Calculated properties

monoclinic Mo₅O₁₄Cl₂ (Cm, no. 8) by DFT (r2SCAN) => cell volume 1300 Å³, number of atoms in the cell 84
tetragonal Pd₅CdP (P4/mmm, no. 123) by DFT (r2SCAN) => cell volume (Z = 1) 108.4 Å³, volume per atom 15.49 Å³
tetragonal MgGeO₂ (P4/nmm, no. 129) by r2SCAN+rVV10 => cell volume (8 atoms) 119.6 Å³
orthorhombic NiCoRuO₄ (Imma, no. 74) by r2SCAN+U => cell volume 303.5 Å³, number of formula units Z 4
tetragonal V₄CrB₄ (I4/mmm, no. 139) by DFT (r2SCAN) => cell volume (18 atoms) 170.1 Å³, volume per atom 9.450 Å³
cubic MgZr₃N (Pm3̄m, no. 221) by MACE-MPA-0 (machine-learned potential) => cell volume (Z = 1) 92.60 Å³
orthorhombic La₂HPO₂ (Imm2, no. 44) by r2SCAN+D4 => cell volume 209.4 Å³, number of formula units Z 2
Hf2FeCo (P4/mmm) by DFT-PBEsol => cell volume 59.66 Å³, number of formula units Z 1
tetragonal Rb₂CrGeCl₆ (I4/mmm, no. 139) by r2SCAN+U+rVV10 => cell volume 528.6 Å³, number of formula units Z 2
orthorhombic CsRb₂KH₄ (Cmmm, no. 65) by DFT (r2SCAN) => cell volume 434.6 Å³, number of atoms in the cell 16, volume per atom 27.16 Å³
CoPdO₂ delafossite by revTPSS => cell volume (hexagonal axes) 122.9 Å³, number of atoms in the cell 12
Ir3Zn (P4/mmm) by SCAN+rVV10 => cell volume 53.96 Å³, number of atoms in the cell 4, volume per atom 13.49 Å³
orthorhombic Mn₃V₂O₈ by r2SCAN+U => cell volume 618.8 Å³, number of formula units Z 4
monoclinic InGaS₂ (C2/c, no. 15) by hybrid DFT (HSE06) => cell volume 411.5 Å³, number of formula units Z 4, volume per atom 25.72 Å³
orthorhombic GeHf₂O₆ (C222, no. 21) by DFT-PBEsol => cell volume 397.9 Å³, number of formula units Z 2, volume per atom 22.11 Å³
hexagonal Zr₃Rh₂IrZn₃ (P6̄2m, no. 189) by DFT (r2SCAN) => cell volume 151.7 Å³, number of formula units Z 1
CoFe (R-3m) by MACE-MPA-0 (machine-learned potential) => cell volume (hexagonal axes, 6 atoms) 69.49 Å³
orthorhombic TaV₃Co₂ (Fmm2, no. 42) by MACE-MPA-0 (machine-learned potential) => cell volume (Z = 4) 321.3 Å³
hexagonal CrNi₂ (P6₃/mmc, no. 194) by hybrid DFT (HSE06) (remark: doubtful: the cell isn't fully relaxed) => cell volume 66.98 Å³, number of formula units Z 2, volume per atom 11.16 Å³
cubic GaMo₄S₈ by BEEF-vdW => cell volume 958.4 Å³, number of formula units Z 4
Cd5(BO3)3Br (Cm) by DFT (r2SCAN) => cell volume (36 atoms) 463.3 Å³
rhombohedral Li₃AgCl₄ (R3m, no. 160) by hybrid DFT (HSE06) => cell volume (hexagonal axes, 24 atoms) 534.4 Å³
hexagonal PbC (P6₃/mmc, no. 194) by PET-MAD-S 1.6 (machine-learned potential) => cell volume 67.70 Å³, number of formula units Z 2
orthorhombic AgSbTe₂ (Cmmm, no. 65) by DFT-PBEsol => cell volume (8 atoms) 213.6 Å³, volume per atom 26.70 Å³